Calculated properties

Within r2SCAN, tetragonal Zn$_2$NiTi (I4/mmm) is found to have a mean Bader basin volume (Ti) of 10.3 Å³, a mean Bader basin volume (Ni) of 14.4 Å³ and a mean Bader basin volume (Zn) of 14.5 Å³.